Simulation summary

When intermetallic La2Ru3Mn (R-3m) is calculated with r2SCAN, the lowest optical phonon at the zone centre (negative if imaginary) is 62.24 cm⁻¹.
We ran r2SCAN+rVV10 on Fr4HfS4 (francium hafnium sulfide) (I-42m) and found that its electron density of states mass is 0.38 m_e, its effective density of conduction states at 300 K is 5.8e+18 per cm³, its distance to the next conduction band is 0.87 eV, its hole mass is 2.5 m_e, its hole density of states mass is 4.5 m_e and its effective density of valence states at 300 K is 2.4e+20 per cm³.
We ran HSE06 on β-K2SO4-type Ba2SiO4 and found that its computed band gap is 6.42 eV.
We ran r2SCAN+U on Cs3CrF6 (C2/m) and found that its electron density of states mass is 9.2 m_e, its effective density of conduction states at 300 K is 7e+20 per cm³, its distance to the next conduction band of its spin is 0.00 eV, its distance to the conduction bottom of the other spin is 0.75 eV, its hole density of states mass is 36 m_e and its effective density of valence states at 300 K is 5.3e+21 per cm³.